Simulation summary

Mo5NiIr4 (P4/mmm) was studied in r2SCAN, where its convex hull distance ΔE_hull equals 55 meV atom⁻¹, its crystal binding energy relative to isolated atoms equals 6.35 eV atom⁻¹, its D(E_F) equals 0.62 per eV per atom, its γ_bare equals 14.6 mJ/(mol K²), its density ρ equals 15.05 g/cc and its SOC-corrected formation energy equals -0.224 eV atom⁻¹.
CaYPdAu (Amm2) was studied in r2SCAN, where its convex hull distance ΔE_hull equals 36 meV atom⁻¹, its crystal binding energy relative to isolated atoms equals 4.28 eV atom⁻¹, its D(E_F) equals 0.58 per eV per atom, its γ_bare equals 5.44 mJ/(mol K²), its density ρ equals 7.63 g/cc and its SOC-corrected formation energy equals -0.860 eV atom⁻¹.
Within r2SCAN, BaMg9Ag2 (I41/amd) is found to have a convex hull distance ΔE_hull of 0.0 meV atom⁻¹, a crystal binding energy relative to isolated atoms of 2.07 eV atom⁻¹, a D(E_F) of 0.48 per eV per atom, a γ_bare of 13.6 mJ/(mol K²) and a density ρ of 3.30 g/cc.
Within r2SCAN, B1 ZrN is found to have a convex hull distance ΔE_hull of 16 meV atom⁻¹, a crystal binding energy relative to isolated atoms of 7.18 eV atom⁻¹, a D(E_F) of 0.32 per eV per atom, a γ_bare of 1.54 mJ/(mol K²) and a density ρ of 7.25 g/cc. In experiments on ZrN (Fm-3m), the cohesive energy is 335 kcal/mol, the Sommerfeld coefficient is 2.66 mJ/(mol K²) (nearly stoichiometric composition) and the density is 7.09 g/cm³ (cubic, 298 K).
Cr3Fe3SiAs2 (P-62m) was studied in r2SCAN, where its convex hull distance ΔE_hull equals 103 meV atom⁻¹, its crystal binding energy relative to isolated atoms equals 4.05 eV atom⁻¹, its D(E_F) equals 0.58 per eV per atom, its γ_bare equals 12.33 mJ/(mol K²) and its density ρ equals 6.99 g/cc.
Within r2SCAN, UFe3B2 (P6/mmm) is found to have a convex hull distance ΔE_hull of 60 meV atom⁻¹, a crystal binding energy relative to isolated atoms of 5.55 eV atom⁻¹, a D(E_F) of 0.63 per eV per atom, a γ_bare of 9.00 mJ/(mol K²), a density ρ of 10.86 g/cc and a SOC-corrected formation energy of -0.260 eV atom⁻¹.
Within r2SCAN, Ta3CrAl2C2 (P3m1) is found to have a convex hull distance ΔE_hull of 99 meV atom⁻¹, a crystal binding energy relative to isolated atoms of 6.67 eV atom⁻¹, a D(E_F) of 0.33 per eV per atom, a γ_bare of 6.32 mJ/(mol K²), a density ρ of 10.1 g/cc and a SOC-corrected formation energy of -0.453 eV atom⁻¹.
Ba3Ho2OsO9 (P-3m1) was studied in r2SCAN, where its convex hull distance ΔE_hull equals 0.0 meV atom⁻¹, its D(E_F) equals 0.38 per eV per atom, its γ_bare equals 13.3 mJ/(mol K²), its density ρ equals 7.81 g/cc, its net magnetic moment excluding 4f moments equals 2 μB per formula unit and its SOC-corrected formation energy equals -2.929 eV atom⁻¹.
Within r2SCAN, Hf3Ti2Al4 (C2/m) is found to have a convex hull distance ΔE_hull of 114 meV atom⁻¹, a crystal binding energy relative to isolated atoms of 5.10 eV atom⁻¹, a D(E_F) of 0.61 per eV per atom, a γ_bare of 12.87 mJ/(mol K²), a density ρ of 7.50 g/cc and a SOC-corrected formation energy of -0.347 eV atom⁻¹.
Sr5In2Bi6 (Pbam) was studied in r2SCAN+rVV10, where its convex hull distance ΔE_hull equals 0.0 meV atom⁻¹, its crystal binding energy relative to isolated atoms equals 3.19 eV atom⁻¹, its D(E_F) equals 0.019 per eV per atom, its γ_bare equals 0.5 mJ/(mol K²), its density ρ equals 6.90 g/cc and its SOC-corrected formation energy equals -0.853 eV atom⁻¹.
Within r2SCAN, TiTa3B8 (P6/mmm) is found to have a convex hull distance ΔE_hull of 39 meV atom⁻¹, a crystal binding energy relative to isolated atoms of 7.31 eV atom⁻¹, a D(E_F) of 0.25 per eV per atom, a γ_bare of 7.2 mJ/(mol K²), a density ρ of 10.46 g/cc and a SOC-corrected formation energy of -0.800 eV atom⁻¹.
Within r2SCAN, Sc3HfZn2 (P4/mmm) is found to have a convex hull distance ΔE_hull of 44 meV atom⁻¹, a crystal binding energy relative to isolated atoms of 3.80 eV atom⁻¹, a D(E_F) of 0.86 per eV per atom, a γ_bare of 12.18 mJ/(mol K²), a density ρ of 6.11 g/cc and a SOC-corrected formation energy of -0.241 eV atom⁻¹.